| crystal | space group | theory | result |
|---|---|---|---|
| rhombohedral Ru₂MoCr₃ | R3̄m, no. 166 | MACE-MPA-0 (machine-learned potential) | cell volume V (hexagonal axes, 18 atoms) 237.1 Å³ |
| monoclinic Bi₂Sn₈AsP₃ | Pm, no. 6 | LDA | cell volume V (14 atoms) 347.4 Å³; volume per atom 24.81 Å³ |
| CaGeTe2 | Fd-3m | r²SCAN | cell volume V 1921 Å³; number of atoms in the cell 64; volume per atom 30.01 Å³ |
| CdH2O2 | P-3m1 | r2SCAN+D3(BJ) | cell volume V 48.75 Å³; number of formula units Z 1 |